With r2SCAN+rVV10, we obtain for BaH2S8 (P-1) an effective mass of holes in a direction inclined at 3° to [1−10] of 0.70 m_0, an effective mass of holes in a direction inclined at 16° to [110] of 2.3 m_0 and an effective mass of holes at 4° to the c-axis of 3.5 m_0.

With r2SCAN+rVV10, we obtain for triclinic C11H11N3O (P-1) a hole effective mass mh* at 4° from [100] of 3.6 m_0 and an effective mass of holes in a direction inclined at 17° to [01−1] of 8.6 m_0.

With r²SCAN, we obtain for tetragonal HfOS (P4/nmm) a valence-band hole effective mass within the ab plane of 0.54 m_0 and a hole mass parallel to the c-axis of 1.2 m_0.

With r2SCAN+rVV10, we obtain for monoclinic SrTcO4I (C2/m) a hole mass parallel to the c-axis of 0.91 m_0 and a hole effective mass along [010] of 26 m_0.

Calculations on orthorhombic K2TlVO4 (Pmmn) with r²SCAN yield a hole mass parallel to the c-axis of 3.1 m_0, a hole effective mass along [010] of 3.3 m_0 and a hole effective mass along [100] of 5.7 m_0.

With r2SCAN+rVV10, we obtain for triclinic KCuPu2Cl8 (P-1) a hole effective mass mh* at 22° from [100] of 13 m_0 and an effective mass of holes in a direction inclined at 10° to [110] of 28 m_0.

With r²SCAN, we obtain for rhombohedral Sr2Pt3O8 (R-3m) a valence-band hole effective mass within the ab plane of 2.6 m_0 and a hole mass parallel to the c-axis of 1.7 m_0.

Calculations on monoclinic Li2MnSiO4 (Pc) with r2SCAN+U yield an effective mass of holes at 6° to the c-axis of 8.6 m_0, a hole mass 6° off the bc-plane normal of 22 m_0 and a hole effective mass along [010] of 27 m_0.

With r2SCAN+rVV10, we obtain for Rb4BiNp3S8 (R-3m) a valence-band hole effective mass within the ab plane of 1.1 m_0 and a hole mass parallel to the c-axis of 22 m_0.

With r2SCAN+rVV10, we obtain for Ba2InSbSe5 (Cmc21) a hole effective mass along [100] of 0.43 m_0, a hole mass parallel to the c-axis of 0.59 m_0 and a hole effective mass along [010] of 2.5 m_0.

Calculations on monoclinic Ba2CaAl2P4 (C2/m) with r2SCAN+rVV10 yield an effective mass of holes at 7° to the c-axis of 0.48 m_0, a hole effective mass along [010] of 1.0 m_0 and a hole mass 7° off the bc-plane normal of 2.0 m_0.

Calculations on monoclinic Ba3Ge4P6 (P21/m) with r2SCAN+rVV10 yield a hole effective mass along [010] of 0.45 m_0, an effective mass of holes at 4° to the c-axis of 0.75 m_0 and a hole mass 4° off the bc-plane normal of 0.99 m_0.